First-principles data

Formula, Symmetry, Theory, Remark, Result
half-Heusler LuNiSb, F-43m, r2SCAN meta-GGA, -, cell volume 241.2 Å³; number of formula units Z 4
Hg6Si3Se11, P1, r2SCAN meta-GGA, -, cell volume 558.6 Å³; number of formula units Z 1
Sc4Y3N7, Immm, DFT (PBEsol), -, cell volume 350.8 Å³; number of atoms in the cell 28
SrAu2Ga, R-3m, vdW-DF2, doubtful: it relaxed to a cell whose proportions differ from the given one's by over 8%, cell volume (hexagonal axes) 327.8 Å³; number of atoms in the cell 12